Calculated properties

Compound	Symmetry	Case	Method	Remark	Result
(11-20) HfZr2NbN4 surface	R-3m	8.0 Å film	r²SCAN	-	mean distance to the nearest neighbour 2.151 Å; distance between the film's outermost nuclei 6.385 Å; shortest distance between two atoms 2.091 Å
(100) MoCr3Rh4 surface	I4/mmm	5.6 Å film	PBEsol	not the ground state; doubtful	mean distance to the nearest neighbour 2.575 Å; distance between the film's outermost nuclei 3.731 Å; shortest distance between two atoms 2.543 Å
(11-20) YNi2CuGa4 surface	R-3m	8.1 Å film	r²SCAN	-	mean distance to the nearest neighbour 2.473 Å; distance between the film's outermost nuclei 6.443 Å; shortest distance between two atoms 2.340 Å
(001) AuCu3Al2 surface	I4_1/amd	17.2 Å film	r²SCAN	-	mean distance to the nearest neighbour 2.613 Å; distance between the film's outermost nuclei 15.39 Å; shortest distance between two atoms 2.520 Å
GaBAs2	R3m	on the lattice of InBAs2	r²SCAN	-	mean distance to the nearest neighbour 2.283 Å; mean distance from the Ga site to its 4 nearest neighbours 2.480 Å
LaCuAs2	R-3m	on the lattice of LaIrAs2	PBEsol	-	mean distance to the nearest neighbour 2.649 Å; mean distance from the Cu site to its 6 nearest neighbours 2.545 Å
RbOsF6	R-3m	on the lattice of CsOsF6	HSE06	-	mean distance to the nearest neighbour 2.046 Å
YbFeGe	C2/m	(010) surface, 6.1 Å film	PBEsol	-	mean distance to the nearest neighbour 2.474 Å; distance between the film's outermost nuclei 4.138 Å; shortest distance between two atoms 2.198 Å
ZnGa2S4	C2/m	on the lattice of NiGa2S4	rVV10	-	mean distance to the nearest neighbour 2.294 Å; mean distance from the Zn site to its 6 nearest neighbours 2.491 Å
H	Pa-3	at 1 GPa	HSE06+D3	-	mean distance to the nearest neighbour 0.744 Å; shortest distance from H to its first shell of neighbours 0.744 Å; longest distance from H to its first shell of neighbours 0.744 Å
Fe2CoNiPd4P4	I-42m	+6.75% shear strain between [100] and [001]	r²SCAN	-	mean distance to the nearest neighbour 2.221 Å; shortest distance from Co to its first shell of neighbours 2.157 Å; longest distance from Co to its first shell of neighbours 2.174 Å
Cu5Sn	R32	on the lattice of Cu5Ge	r²SCAN	-	mean distance to the nearest neighbour 2.530 Å; mean distance from the Sn site to its 12 nearest neighbours 2.577 Å